DFT results

At the HSE level, CdPbSSe (#156) shows a volume of the conventional unit cell of 380.0 Å³ and a number of atoms in the cell of 12.
According to GGA-PBE, tantalum osmium boride (Ta3OsB3) (#63) has a volume of the conventional unit cell of 333.5 Å³ and a number of formula units Z of 4.